Simulation summary

When face-centered cubic Ag is calculated with LDA, the density of states within about 0.4 eV of the Fermi energy is 0.287 states/eV per atom.

When MgPbS2 (P4/mmm) is calculated with PW91, the density of states within about 0.4 eV of the Fermi energy is 0.035 states/eV per atom.

We ran LDA on PtNi6CuAl8 (Pmmm) and found that its density of states within about 0.4 eV of the Fermi energy is 0.343 states/eV per atom.

When CuPt-type AgPt is calculated with r²SCAN, the density of states within about 0.4 eV of the Fermi energy is 0.397 states/eV per atom.

We ran MS2 on rock-salt YS (Fm-3m) and found that its density of states within about 0.4 eV of the Fermi energy is 0.421 states/eV per atom.

When trigonal Ge₁₁Pb₅ (P3m1) is calculated with WC, the density of states within about 0.4 eV of the Fermi energy is 0.235 states/eV per atom.

When a neutral arsenic vacancy defect (v_As) (site 1 of 3) in trigonal As₃In₆PSb₂ (P3m1) (36 atoms per supercell) is calculated with GGA-PBE, the density of states within about 0.4 eV of the Fermi energy is 0.452 states/eV per atom.

We ran GGA-PBEsol on hexagonal NiSn (P6₃/mmc) and found that its density of states within about 0.4 eV of the Fermi energy is 0.505 states/eV per atom.

When tin-site aluminum (Al_Sn) in rhombohedral CdSb₂Sn (R3m) (1 in every 7 substituted) is calculated with LDA, the density of states within about 0.4 eV of the Fermi energy is 0.238 states/eV per atom.

When trigonal NbS₃SeW (P3m1) is calculated with optB88-vdW (remark: doubtful), the density of states within about 0.4 eV of the Fermi energy is 0.390 states/eV per atom.

We ran PBE+SOC on rocksalt CNb and found that its density of states within about 0.4 eV of the Fermi energy is 0.359 states/eV per atom.

When cubic AlNb₄Te₈ (F4̄3m) is calculated with revPBE (remark: doubtful), the density of states within about 0.4 eV of the Fermi energy is 0.578 states/eV per atom.

When trigonal AuRh₂Sc₃ (P3̄m1) is calculated with LDA, the density of states within about 0.4 eV of the Fermi energy is 0.640 states/eV per atom.

When hexagonal Ge₃Hf₅ (P6₃/mcm) (-1.5% biaxial strain parallel to (101̄0)) is calculated with AM05, the density of states within about 0.4 eV of the Fermi energy is 0.476 states/eV per atom.

We ran LDA on Hf2Ti2C3N (R-3m) and found that its density of states within about 0.4 eV of the Fermi energy is 0.228 states/eV per atom.

When a neutral Hf vacancy in Hf4Co7Ge6 (Im-3m) (34-atom cell) is calculated with GGA-PBEsol, the density of states within about 0.4 eV of the Fermi energy is 0.491 states/eV per atom.

When tetragonal Al₄CuRu (P4/nmm) is calculated with r²SCAN, the density of states within about 0.4 eV of the Fermi energy is 0.386 states/eV per atom.

When a neutral hafnium-on-cobalt antisite (Hf_Co) in cubic Co₂Hf (Fd3̄m) (24 atoms per supercell) is calculated with GGA-PBEsol, the density of states within about 0.4 eV of the Fermi energy is 1.209 states/eV per atom.

We ran GGA-PBE on orthorhombic Si₂TiV (Pmm2) and found that its density of states within about 0.4 eV of the Fermi energy is 0.625 states/eV per atom.

We ran optB88-vdW on hexagonal AlB₂ (P6/mmm) and found that its density of states within about 0.4 eV of the Fermi energy is 0.128 states/eV per atom.

When a neutral carbon self-interstitial (Cᵢ) in trigonal CGe₇ (P3m1) (32 atoms per supercell) is calculated with r²SCAN, the density of states within about 0.4 eV of the Fermi energy is 0.145 states/eV per atom.

We ran LDA on CdO (Fm-3m) (remark: doubtful: the average over energy may be far from the value at the Fermi level itself, and can even change the other way) and found that its density of states within about 0.4 eV of the Fermi energy is 0.046 states/eV per atom.

We ran WC on A15 GaNb₃ (Pm3̄n) and found that its density of states within about 0.4 eV of the Fermi energy is 1.270 states/eV per atom.

We ran r²SCAN on tetragonal CaCrSe₄ (I4₁/amd) and found that its density of states within about 0.4 eV of the Fermi energy is 0.307 states/eV per atom.